| crystal | space group | method | theoretical band gap [eV] |
|---|---|---|---|
| In2AgSbO6 | R3 | HSE | 1.5 |
| V4CAs2N | P-3m1 | r²SCAN | 0.0 |